{"compound": "zinc blende gallium monoarsenide", "system": "silicon–vacancy complex (Si_As–V_As)", "method": "HSE06 hybrid DFT", "metastable double donor level (+1/+2) above Ev [eV]": 0.46, "metastable double donor level (+1/+2) below Ec [eV]": 0.89, "metastable donor level (0/+1) above Ev [eV]": 0.11, "metastable donor ionization energy (0/+1) [eV]": 1.24, "metastable acceptor ionization energy (-1/0) [eV]": 1.15, "metastable acceptor level (-1/0) below Ec [eV]": 0.20}
{"compound": "orthorhombic YPd4AgHg", "space_group": "Cmmm", "method": "r2SCAN meta-GGA", "ρ_calc [g cm⁻³]": 11.22, "E_hull (compound itself excluded from the hull) [meV atom⁻¹]": 28, "E_coh [eV/atom]": 3.95, "density of states at the Fermi level [per eV per atom]": 0.24}
{"compound": "Ag9Cu", "space_group": "C2/m", "method": "EAM (force field)", "V/N [Å³ per atom]": 16.6}
{"compound": "tetragonal La3MnN5", "space_group": "I4/mcm", "method": "r2SCAN meta-GGA", "DOS(EF) [per eV per atom]": 0.36}
{"compound": "Sm2Ti2O5S2", "space_group": "I4/mmm", "system": "Mg on Sm's site, in the growth that favours it most", "method": "r²SCAN with HSE06 band edges", "remark": "further charges may be stable", "formation energy at the VBM for charge state 0 [eV]": 2.06, "formation energy at the VBM for charge state -1 [eV]": 2.34}
{"compound": "CsCl-type IrAl", "system": "uniaxially strained by -2.25% along [001]", "method": "PET-OMat-S (machine-learned potential)", "lowest zone-center optical phonon frequency (negative if imaginary) [1/cm]": 282.2}
{"compound": "rhombohedral KTlSr2Cl6", "space_group": "R3", "method": "r²SCAN+rVV10", "formation energy per atom [eV/atom]": -2.41}
{"compound": "orthorhombic Fe2CoPd3", "space_group": "Cmmm", "method": "r2SCAN meta-GGA", "remark": "metallic, and in good metals electrons carry most of the heat", "B/G": 2.66, "longitudinal wave velocity [km/s]": 5.18, "transverse wave speed cT [km/s]": 2.59, "average acoustic velocity [km/s]": 2.91, "Debye temperature [K]": 363, "minimum lattice thermal conductivity κ_min [W/mK]": 1.0}
{"compound": "orthorhombic RbCu2VS4", "space_group": "Ama2", "system": "holes", "method": "HSE06 with spin–orbit coupling", "Seebeck coefficient at 300 K and a carrier concentration of 1e+18 cm⁻³ [μV K⁻¹]": 615, "Seebeck coefficient at 300 K and a carrier concentration of 1e+19 cm⁻³ [μV K⁻¹]": 418, "Seebeck coefficient at 300 K and a carrier concentration of 1e+20 cm⁻³ [μV K⁻¹]": 234, "Seebeck coefficient at 300 K and a carrier concentration of 1e+21 cm⁻³ [μV K⁻¹]": 114}
{"compound": "trigonal SrEuZn2O2S2", "space_group": "P3m1", "method": "r2SCAN meta-GGA", "formation energy per atom [eV/atom]": -2.05}
{"compound": "rhombohedral MgIn4GeSe8", "space_group": "R3m", "method": "r²SCAN+rVV10", "remark": "metallic, and in good metals electrons carry most of the heat", "B/G": 3.53, "longitudinal wave velocity [km/s]": 3.88, "transverse wave speed cT [km/s]": 1.76, "average acoustic velocity [km/s]": 1.98, "Debye temperature [K]": 199, "minimum lattice thermal conductivity κ_min [W/mK]": 0.47}
{"compound": "SrEu4Mg", "space_group": "P4/mmm", "method": "r2SCAN meta-GGA", "formation energy per atom [eV/atom]": -0.05}
{"compound": "TiCu2Al", "space_group": "Fm-3m", "method": "EAM (force field)", "lowest zone-center optical phonon frequency (negative if imaginary) [1/cm]": 152.5}
{"compound": "monoclinic ordered ZnS0.4Se0.2Te0.4", "space_group": "Cm", "system": "-2% (001) biaxial strain", "method": "HSE06 hybrid DFT", "remark": "without LO-TO splitting", "maximum zone-center phonon frequency (no LO-TO splitting) [1/cm]": 309}
{"compound": "monoclinic Ca3CdZn2N2As2", "space_group": "Pm", "method": "PET-OMat-S (machine-learned potential)", "formation energy per atom [eV/atom]": -0.64}
{"compound": "cubic LiAg3ZrSe4", "space_group": "P-43m", "method": "r2SCAN meta-GGA", "lattice parameter along the a axis [angstrom]": 6.192, "ρ_calc [g cm⁻³]": 5.160, "average nearest-neighbor distance [angstrom]": 2.628}